Calculated properties

[DFT-HSE06] Pt5Au [P-62m]: cell volume per atom = 16 Å^3/atom
[the study of a defect (r2SCAN, against HSE06's band edges, with one trapped carrier's self-interaction removed)] Y3BiO6 [R-3], Sr replacing Y (SrY): defect formation enthalpy at mid-gap EF under the growth conditions most favourable to the defect = -0.97 eV
[DFT-r2SCAN] Fe7C3 [Pnma]: DOS at EF = 0.46 per eV per atom
[DFT-r2SCAN] FeAl [Pm-3m]: unit-cell edge length a = 2.851 Å, mass density = 5.936 g/cm^3, mean nearest-neighbor separation = 2.469 Å [measured: a = 2.91 Å (B2), density = 5.6 g/cm³]